First-principles data

With PET-OMat-S (machine-learned potential), we obtain for CdF6Rh in R-3 (on the lattice of HgRhF6) a lowest optical phonon at the zone centre (negative if imaginary) of 93.48 cm⁻¹.
Calculations on Mg3Na2Pb2(110) in Ibam with DFT-r2SCAN yield a surface energy of 0.36 J/m².
Calculations on Mg3N6TiZr2 in C2/m with HSE06 with spin–orbit coupling yield a undoped Seebeck coefficient (best conducting, 900 K) of -422 μV/K, a undoped Seebeck coefficient (second, 900 K) of -346 μV/K and a undoped Seebeck coefficient (third, 900 K) of -313 μV/K.
With DFT-r2SCAN, we obtain for Ba2F2O2Pd(103) in I4/mmm (O-terminated, with F beneath) a work function of 4.80 eV.
Calculations on GeHfRu in P-62m with DFT-r2SCAN yield an electrons per atom (filled shells, Hf 5d) of 3.0, a band centre from the Fermi level (filled shells, Hf 5d) of -3.00 eV, an electrons per atom (filled shells, Ru 4d) of 7.4, a band centre from the Fermi level (filled shells, Ru 4d) of -2.70 eV, an electrons per atom (filled shells, Ge 4s) of 1.2 and a band centre from the Fermi level (filled shells, Ge 4s) of -9.97 eV.
Calculations on C11H12O5N2 in P1 with r²SCAN with spin–orbit coupling yield a valence spin splitting of 0.00 meV and a conduction spin splitting of 0.00 meV.
Calculations on AgInMg2Se4 in Cm with r²SCAN+rVV10 and r²SCAN (remark: signs depend on the cell's orientation) yield a piezoelectric stress coefficient (e31) of 0.38 C/m², a piezoelectric stress coefficient (e32) of 0.04 C/m², a piezoelectric stress coefficient (e33) of -0.01 C/m² and a piezoelectric stress coefficient (e35) of 0.06 C/m².
With r²SCAN+rVV10, we obtain for AsCaCl3Eu2 in P4/mmm a mean Bader charge (Ca) of 1.51 e, a mean Bader charge (Eu) of 1.46 e, a mean Bader charge (As) of -1.92 e and a mean Bader charge (Cl) of -0.84 e.
Calculations on Sr8Pa3RuF44 in P1 with DFT-r2SCAN yield a volume of 16.2 Å³ per atom.
With DFT-r2SCAN, we obtain for SrPtAs in P-6m2 a permittivity at 633 nm (ε1) of -5.6 and a permittivity at 633 nm (ε2) of 6.2.
Calculations on the (110) surface of CaAgGa4 in C2/m (10.2 Å film) with DFT-HSE06 (remark: doubtful: the cells may differ in a second way, such as a distortion that only some of them made, so their differences needn't come from the stated change) yield a work function of 4.02 eV.
Calculations on BaNi2As4 in Immm with DFT-r2SCAN yield a mean Bader charge (Ba) of 1.42 e, a mean Bader charge (Ni) of -0.05 e and a mean Bader charge (As) of -0.33 e.
With HSE06 with spin–orbit coupling, we obtain for Bi3SeS3 in P21/m a undoped conductivity over relaxation time (300 K) of 240 ×10¹⁸ per Ω m s, a undoped conductivity over relaxation time (600 K) of 240 ×10¹⁸ per Ω m s and a undoped conductivity over relaxation time (900 K) of 230 ×10¹⁸ per Ω m s.
Calculations on Na2S3Sn2 in Cm with r²SCAN+rVV10 shifted to the HSE06 gap yield a computed onset above band gap of 0.15 eV, an onset of direct absorption at 10 per μm of 2.67 eV, a direct absorption at 589 nm of 1.8 per μm and an efficiency of an ideal solar cell 0.5 μm thick by direct absorption of 19.1 %.
Calculations on Cs3Mg2HgCl9 in P-3m1 with r²SCAN+rVV10 yield a volume of 26.8 Å³ per atom.
Calculations on lead sulfide in Cmcm with r²SCAN+rVV10 yield a mean Bader basin volume (Pb) of 24.3 Å³ and a mean Bader basin volume (S) of 27.3 Å³.
Calculations on Ti3Nb4Mo2 in C2/m with DFT-r2SCAN yield an elastic constant (C44) of 43.0 GPa, an elastic constant (C55) of 41.2 GPa, an elastic constant (C66) of 19.1 GPa, an elastic constant (C15) of -8.4 GPa, an elastic constant (C25) of 1.1 GPa and an elastic constant (C35) of -6.1 GPa.
With DFT-r2SCAN, we obtain for B4H16NaYb in C2/c a formation energy of -0.28 eV per atom.
With DFT-r2SCAN, we obtain for Co5Ga2V in I4/mmm an interband ε2 (0.5 eV) of 38, an interband ε2 (0.75 eV) of 31, an interband ε2 (1 eV) of 32, an interband ε2 (1.25 eV) of 36, an interband ε2 (1.5 eV) of 37 and an interband ε2 (2 eV) of 28.
Calculations on Ca3ZnAl3Ge2 in P-62m with AM05 yield a volume of 20.4 Å³ per atom.
With DFT-PBEsol, we obtain for PtRhTi in P6_3/mmc a density of states within about 0.2 eV of the Fermi level of 0.720 states/eV per atom, a shear modulus (Hill average) of 71.94 GPa, a Young's modulus (Hill average) of 196.2 GPa, an elastic constant C11 of 383.1 GPa, an elastic constant C12 of 202.2 GPa and an elastic constant C13 of 147.3 GPa.
Calculations on AuGa2PdSr in P4/nmm with DFT-r2SCAN yield an interband ε2 (0.5 eV) of 59, an interband ε2 (0.75 eV) of 50, an interband ε2 (1 eV) of 50, an interband ε2 (1.25 eV) of 31, an interband ε2 (1.5 eV) of 23 and an interband ε2 (2 eV) of 14.
Calculations on a two-dimensional crystal of scandium monochloride in R-3m (2 layers) with r²SCAN+D3(BJ) yield a cleavage energy of 0.27 J/m².
Measurements on As2CaGa2 (trigonal) find a density of 4.793 g/cm³ (200 K, calculated from X-ray cell). With r²SCAN+rVV10, we obtain for As2CaGa2 in R-3m a density of 4.83 g/cm³, an energy above competing phases of -22 meV/atom and a cohesive energy of 3.65 eV/atom.